crystal  space group  system  theory  result
rubidium cerium hafnium selenide Rb4Ce3HfSe8  R-3m  -  r2SCAN+rVV10  EFG Vzz (Hf) -4.24 ×10²¹ V/m²; asymmetry parameter η of the Hf EFG tensor 0.00; absolute value of eQV_zz/h at the hafnium nucleus 346 MHz; highest nuclear quadrupole resonance frequency of hafnium 74.1 MHz
Ti4Co3Cu  Pmmm  +1.5% shear strain between [100] and [010]  DFT (PBEsol)  density of states N(E) averaged over approximately EF ± 0.2 eV 1.078 states/eV per atom; electron spin polarization in an energy window around EF 6.98 %; largest local magnetic moment (spin contribution) 0.361 μB; strain energy Es 0.622 meV atom⁻¹; shear stress 1.014 GPa